| formula | space group | functional | volume of the conventional unit cell (Z = 1) [Å³] |
|---|---|---|---|
| MgGa | No. 221 | DFT (r2SCAN) | 37.34 |